Compound  Space group  Case  Method  Result
Cl1 I2 Na7 O2  I4/mmm, tetragonal  -  r²SCAN  modulus of the iodine nuclear quadrupole coupling e²Qq/h 14.7 MHz; highest pure quadrupole resonance frequency of iodine 4.41 MHz; Cl-site V$_{zz}$ -0.40 ×10²¹ V/m²; (V$_{xx}$ − V$_{yy}$)/V$_{zz}$ at the Cl site 0.00; modulus of the chlorine nuclear quadrupole coupling e²Qq/h 0.792 MHz; highest pure quadrupole resonance frequency of chlorine 0.396 MHz
Zn2PbGeP4  I-4  -  r²SCAN  reciprocal of the direction-averaged inverse hole effective mass 0.144 m_e; Γ-point frequency of the computational cell's topmost phonon branch 361.5 1/cm; alloy formation enthalpy from the I$\bar{4}$2d parent compounds ZnGeP$_{2}$ and ZnPbP$_{2}$ 12.51 meV/atom
La2 Nb1 O8 Ta1  C2, monoclinic  biaxially strained by -1.6% in the (100) plane  SevenNet-l3i5 (machine-learned potential)  volume per atom 13.9 Å³/atom
Cs4CuP2Cl12  C2/m  -  r2SCAN+rVV10  Cu-site V$_{zz}$ -9.01 ×10²¹ V/m²; (V$_{xx}$ − V$_{yy}$)/V$_{zz}$ at the Cu site 0.01; modulus of the copper nuclear quadrupole coupling e²Qq/h 47.9 MHz; highest pure quadrupole resonance frequency of copper 24.0 MHz; P-site V$_{zz}$ -5.11 ×10²¹ V/m²; (V$_{xx}$ − V$_{yy}$)/V$_{zz}$ at the P site 0.17